Task: estimate the MS-B86bl result for a neutral barium interstitial in Ba4SrAu2O8 (I4/mmm) (30-atom cell) (remark: doubtful: the run may have ended in a false, metastable or unconverged electronic or spin state).
Answer: net spin moment of the cell 0.079 μB and largest spin moment on one atom 0.017 μB

Task: estimate the r²SCAN+D4 result for indium substituting for zinc in pyrite-type ZnO2 (1 in 16).
Answer: net spin moment of the cell 1 μB and largest spin moment on one atom 0.462 μB

Q: What does r2SCAN give for tin substituting for magnesium in MgZrCo4 (F-43m) (1 in 4) (remark: doubtful)?
A: The net spin moment of the cell is 21.51 μB.

Q: What does vdW-DF give for gold substituting for magnesium in Rb2MgMnF6 (Fm-3m) (1 in 4)?
A: The net spin moment of the cell is 19 μB and the largest spin moment on one atom is 4.629 μB.